ordered Zr0.5Ti0.5NiSn [P-4m2]
functional: LAK
remark: doubtful: it includes the strain energy of another functional's geometry
energy of mixing from TiNiSn and ZrNiSn in the F-43m structure: 18.41 meV/atom